melt-quenched amorphous ZrO₂-La₂O₃-SiO₂ (molar ratio 68.2:17.6:14.1)
functional: r2SCAN+rVV10
remark: a learned potential made the glass
electronic dielectric constant ε_el: 4.20
ε(0): 22.5

gadolinium polonide (P-6m2)
functional: r2SCAN+rVV10
width of the energy range where the principal components of Re ε differ in sign: 0.00 eV
⟨ε_2^inter⟩ (800–2500 nm): 6.5

RbScSe2 (R-3m)
functional: DD-PBE0
theoretical direct band gap: 3.088 eV

magnesium cyanamide (R-3m), O at the N position (O_N)
functional: r2SCAN with HSE06 band edges
zero-phonon line for hole capture in charge state 0: 3.04 eV
Franck–Condon relaxation energy on hole trapping by the 0 charge state: 2.50 eV
average phonon energy for hole capture in charge state 0: 89 meV
lower bound on the HR factor for hole capture at charge 0: 28.1
classical hole capture barrier from the configuration coordinate diagram (initial charge 0): 0.03 eV

Ni5SnS (P4/mmm)
functional: r2SCAN meta-GGA
remark: metallic, and in good metals electrons carry most of the heat
K/G: 2.99
longitudinal sound velocity: 5.50 km/s
transverse sound velocity: 2.65 km/s
average speed of sound: 2.98 km/s
Debye temperature T_D: 385 K
amorphous limit of the lattice thermal conductivity: 1.1 W/mK

Ti₂Mo₂N₃ (titanium molybdenum nitride) (I4/mmm)
functional: SOGGA
average volume per atom: 10.4 Å³/atom

C2H13B11KNO (C2/m)
functional: r2SCAN+rVV10
specific heat at constant volume at 298 K: 1.19 J/g·K

Ti-Au compound Ti₃Au (P4/mmm), +2% (001) biaxial strain
functional: BEEF-vdW
lowest optical phonon frequency at Γ (imaginary shown as negative): 100.7 cm^-1

NpCl₂F₂ (P-1)
functional: r2SCAN+rVV10
E above hull: 68 meV atom⁻¹
cohesive energy of the solid: 4.88 eV atom⁻¹
mass density: 5.27 g/cm^3
SOC-corrected formation energy: -3.018 eV atom⁻¹

Ca₃YZr₂As₆ (calcium yttrium zirconium arsenide) (C2/m)
functional: r2SCAN meta-GGA
elastic constant C44: 54.2 GPa
elastic constant C55: 53.7 GPa
elastic constant C66: 44.3 GPa
elastic constant C15: -19.2 GPa
elastic constant C25: 19.7 GPa
elastic constant C35: 0.1 GPa

H2TeNF5 (P21)
functional: QSGW
theoretical direct band gap: 7.893 eV

Ca-Ir-Zn-Al compound CaIrZnAl (C2/m)
functional: r2SCAN meta-GGA
average volume per atom: 19.6 Å³/atom